DFT results

- Au2Y3Si3 in No. 63: r2SCAN unit cell volume 645.8 Å³, number of atoms in the cell 32
- RuTaAs in No. 216: r2SCAN conventional cell volume 208.9 Å³, number of atoms in the cell 12, volume per atom 17.41 Å³
- Pd2GeSi in No. 4: PBEsol unit cell volume 119.4 Å³, number of atoms in the cell 8
- Na2ZnSnS4 in I-42m: PET-MAD-S 1.6 (machine-learned potential) conventional cell volume (Z = 2) 397.0 Å³
- Pb2HfZrO6 in Pmm2: SevenNet-0 (machine-learned potential) unit cell volume 148.9 Å³, number of atoms in the cell 10, volume per atom 14.89 Å³
- LiSc(CN2)2 in P2/m: r2SCAN+D4 unit cell volume 89.52 Å³, number of formula units Z 1, volume per atom 11.19 Å³
- SnHfSi2O8 in Cmmm: LDA unit cell volume 233.4 Å³, number of atoms in the cell 24, volume per atom 9.723 Å³
- NpIr2Ge2 in I4/mmm: r2SCAN unit cell volume 180.2 Å³, number of formula units Z 2
- Pd2InBi in Pmn21: r2SCAN volume of the unit cell 160.7 Å³, number of atoms in the cell 8
- ringwoodite (magnesium orthosilicate): PBE+D3 cell volume 534.0 Å³, number of formula units Z 8
- Cd2In3AlO8 in R-3m: PBEsol unit-cell volume (hexagonal axes) 547.3 Å³, number of atoms in the cell 42
- Al4SbAs3 in No. 215: LDA volume of the unit cell 190.1 Å³, number of atoms in the cell 8
- Re3KO2N4 in No. 38: r2SCAN+rVV10 cell volume V (Z = 2) 282.4 Å³, volume per atom 14.12 Å³
- ZrW2N3 in No. 71: SevenNet-0 (machine-learned potential) (remark: doubtful: it relaxed to a cell whose proportions differ from the given one's by over 8%) conventional cell volume (Z = 2) 127.7 Å³
- delafossite CuGaO2 in R-3m: HSE06 cell volume V (hexagonal axes, 12 atoms) 131.8 Å³
- InAl3N2PAs in No. 8: PET-OMat-S (machine-learned potential) unit cell volume (Z = 2) 268.7 Å³
- SrMgPH in P4/nmm: r2SCAN cell volume 157.2 Å³, number of atoms in the cell 8
- Fe7Ge in No. 229: r2SCAN unit cell volume 190.9 Å³, number of atoms in the cell 16
- spinel cadmium indium selenide: PBE volume of the unit cell (56 atoms) 1552 Å³
- Ac3OsBr3 in P21/m: r2SCAN+rVV10 unit-cell volume 513.8 Å³, number of formula units Z 2, volume per atom 36.70 Å³
- SnZrSr2O6 in No. 14: r2SCAN volume of the conventional unit cell (Z = 2) 272.6 Å³
- Pb7Si3 in R3m: HISS volume of the conventional unit cell (hexagonal axes, 30 atoms) 1010 Å³
- ilmenite cadmium metastannate: PBEsol cell volume (hexagonal axes, Z = 6) 391.8 Å³
- rock-salt dysprosium arsenide: PBEsol cell volume 188.3 Å³, number of formula units Z 4